DFT results

We ran DFT-r2SCAN on Cu2CdSiTe2S2 in C2 and found that its shear modulus G is 27 GPa and its elastic modulus (E) is 70 GPa.
When the dilute limit of Au doping in Ga1 Li1 Mg2 in Fm-3m is calculated with DFT-r2SCAN (remark: it replaces Ga), the ΔH_soln (at solute saturation) is -0.33 eV, the misfit volume ΔV is -4.0 Å³ per solute atom and the strongest solute–vacancy binding energy among neighboring sites is -0.05 eV.
When Ca2 Pd3 in R-3m (spin-orbit: if heavy) is calculated with isotropic Eliashberg theory in r²SCAN, the isotropic Eliashberg Tc is 0.0 K.
We ran HSE06+SOC on the interface of Ga0.3125In0.6875P with Al0.75In0.25As grown on GaAs(001) and found that its CBM of Al0.75In0.25As relative to Ga0.3125In0.6875P is 0.226 eV, its VBM of Ga0.3125In0.6875P relative to Al0.75In0.25As is -0.106 eV, its calculated Eg(In0.6875Ga0.3125P) is 1.670 eV and its calculated Eg(In0.25Al0.75As) is 1.791 eV.
We ran DFT-r2SCAN on Ag1 Ba1 F7 Zn1 in P21/c and found that its bulk modulus B is 59 GPa.
When Ga4P3N in Pm-3m is calculated with BEEF-vdW, the bulk modulus B is 91 GPa.
When N1 Ni6 Zn2 in P4/mmm is calculated with DFT-HSE06, the E_f is -0.1 eV per atom.
We ran Eliashberg theory (on r²SCAN's linear response, with PBEsol's spin-orbit correction) on Ac3GeSe2 in Immm and found that its γ (r2SCAN, with SOC correction if any) is 5.44 mJ/(mol K²), its superconducting transition temperature from anisotropic Eliashberg theory in r2SCAN, including any correction for spin-orbit coupling is 0.0 K, its electron-phonon coupling parameter λel-ph is 0.25, its Tc (iso. Eliashberg, r2SCAN, incl. any SOC correction) is 0.0 K, its λ⟨ω²⟩ (r2SCAN, with any SOC correction) is 46 meV² and its logarithmic average phonon frequency ω_log in r2SCAN, including any spin-orbit correction is 12.2 meV.
When Ga2 Pb1 S4 in Fddd is calculated with DFT-r2SCAN, the cell volume per atom is 23 Å3/atom.
When Al1 La3 S7 Zn1 in P63 is calculated with DFT-r2SCAN, the first moment of the normalized lanthanum partial phonon density of states is 104 cm⁻¹, the first moment of the normalized zinc partial phonon density of states is 156 cm⁻¹, the first moment of the normalized aluminum partial phonon density of states is 336 cm⁻¹ and the first moment of the normalized sulfur partial phonon density of states is 231 cm⁻¹.
We ran r²SCAN+rVV10 with HSE06 band edges on a H interstitial defect (H_i) in ordered Mg0.25Hg0.25Cd0.5Se in I-42m and found that its (0/+) donor level above the valence band is 1.59 eV and its (0/+) donor level below the conduction band is 0.01 eV.
We ran DFT-HSE06 on a Pd-on-Y substitution (Pd_Y) in a-O60Y40 (mean of the individual site values) (remark: this method missed its lab check; a learned potential made the glass; only 3 of 6 sites gave a value) and found that its unrelaxed charge transition level from E_VBM, 0 → +1 in the 0 geometry is 0.38 eV and its vertical defect level below Ec, charge state 0 to +1 is 4.83 eV.
When Fe1 Ni3 in P63/mmc is calculated with DFT-r2SCAN, the r2SCAN saturation magnetization μ_0M_s is 1.41 T.
We ran DFT-r2SCAN on Rh2CuAl8 in C2/m (remark: metallic, and in good metals electrons carry most of the heat) and found that its B/G ratio is 2.78, its vl is 6.27 km/s, its shear-wave speed cs is 3.09 km/s, its average sound velocity is 3.47 km/s, its θD is 420 K and its minimum lattice thermal conductivity κ_min is 1.1 W/(m·K).
When an O-on-S substitution (O_S) in B1 Rb1 S3 in P21/c (4e site at (0.06, 0.7, 0.87), most favorable growth conditions for the defect) is calculated with r²SCAN with HSE06 band edges (remark: further charges may be stable), the charge-state +1 formation energy (EF at the VB maximum) is 0.19 eV and the charge-state 0 formation energy (EF at the VB maximum) is 0.68 eV.
When a H interstitial defect (H_i) in ordered Ba0.5Ca0.5CO3 in P21/m (at the defect's most favorable μ limit) is calculated with r²SCAN with HSE06 band edges, the energy of defect formation with the Fermi level at the gap centre is 1.66 eV.